First-principles data

tetragonal Ir₂OsO₆ [P4₂/mnm]
functional: r²SCAN
density: 11.65 g/cm³
energy above competing phases: -8 meV/atom
cohesive energy: 5.39 eV/atom
states at Fermi level: 0.32 per eV per atom

orthorhombic MoF₆
functional: DD-r2SCANH with spin-orbit coupling
theoretical band gap: 8.6 eV

PbTiO₃/Ba₀.₅Sr₀.₅TiO₃ heterostructure, coherently strained to (001)-oriented NdGaO₃
functional: a dielectric-dependent hybrid+SOC
hole barrier from the first layer into the second: 0.994 eV
theoretical first layer's gap: 2.313 eV
theoretical second layer's gap: 3.298 eV

orthorhombic FrCdAuS₂ [Cmme]
functional: r2SCAN+rVV10
electron mass (along b): 0.30 m_e
electron mass (along a): 0.39 m_e
electron mass (along c): 1.3 m_e